Calculated properties

Ta2Nb2Rh (space group I4/mmm) was studied in r2SCAN, where its cell volume V equals 170.9 Å³, its number of formula units Z equals 2 and its volume per atom equals 17.09 Å³.
Within r2SCAN, Sc3GeS2 (space group Immm) is found to have a cell volume V (Z = 2) of 226.1 Å³.
ZnLiKS2 (space group P3m1, no. 156) was studied in r2SCAN, where its cell volume V (Z = 1) equals 103.8 Å³ and its volume per atom equals 20.76 Å³.
thallium arsenic selenide (space group R3m, no. 160) was studied in PBE, where its cell volume V (hexagonal axes, Z = 3) equals 669.0 Å³.
Cd5HgS2Se4 (space group P3m1) was studied in LDA, where its cell volume V equals 316.6 Å³ and its number of atoms in the cell equals 12.
SrPdAg4 (space group F-43m) was studied in r2SCAN+SOC, where its cell volume V (24 atoms) equals 482.1 Å³.
Within r2SCAN, copper germanide (space group Cmmm, no. 65) is found to have a cell volume V of 628.8 Å³ and a number of formula units Z of 12.
Within PBE, hexagonal close-packed lanthanum is found to have a cell volume V of 75.31 Å³ and a number of atoms in the cell of 2.
Within PBE, HgFe12Mg16 (space group Cm, no. 8) is found to have a cell volume V of 957.0 Å³ and a number of atoms in the cell of 58.
GaZr4Si (space group I422, no. 97) was studied in PBEsol, where its cell volume V equals 231.2 Å³, its number of atoms in the cell equals 12 and its volume per atom equals 19.27 Å³.
Within r2SCAN+U, KPb2MgZnV3O12 (space group Ibca) is found to have a cell volume V of 2123 Å³ and a number of atoms in the cell of 160.
Mn5Si3O12 (space group I41/acd, no. 142) was studied in r2SCAN+U, where its cell volume V (Z = 8) equals 1658 Å³.
Within r2SCAN, Bi3Al2Ga3Sb2 (space group C2, no. 5) is found to have a cell volume V of 617.5 Å³ and a number of formula units Z of 2.
PbB2GeO6 (space group R-3, no. 148) was studied in HSE06, where its cell volume V (hexagonal axes) equals 332.1 Å³ and its number of atoms in the cell equals 30.
Within r2SCAN+SOC, In2RhY (space group Cmcm, no. 63) is found to have a cell volume V of 346.0 Å³ and a number of formula units Z of 4.
Within r2SCAN+rVV10, C6H12CuN2O8 (space group Fdd2, no. 43) is found to have a cell volume V (232 atoms) of 1974 Å³.
Within PET-OMAD-S (machine-learned potential), HfSiC2 (space group P3m1, no. 156) is found to have a cell volume V of 155.9 Å³ and a number of atoms in the cell of 12.
LaSc6AlN8 (space group C2/m) was studied in PET-OMAD-S (machine-learned potential), where its cell volume V (Z = 2) equals 375.8 Å³.
Mg2Sr2SiGe (space group P4mm, no. 99) was studied in PET-MAD-S 1.6 (machine-learned potential), where its cell volume V equals 155.0 Å³ and its number of formula units Z equals 1.
La2S3 (space group Pnma) was studied in r2SCAN+rVV10, where its cell volume V (20 atoms) equals 500.4 Å³.
SnSi3 (space group Imm2, no. 44) was studied in PBEsol, where its cell volume V equals 370.8 Å³ and its number of formula units Z equals 4.
Within r2SCAN, PaCsB2O6 (space group Pmn21, no. 31) is found to have a cell volume V of 343.8 Å³ and a number of formula units Z of 2.
diamond cubic silicon was studied in r2SCAN, where its cell volume V equals 161.0 Å³ and its number of atoms in the cell equals 8.
sodium tetrafluoroaluminate (space group P21/c, no. 14) was studied in r2SCAN, where its cell volume V equals 136.8 Å³, its number of formula units Z equals 2 and its volume per atom equals 11.40 Å³.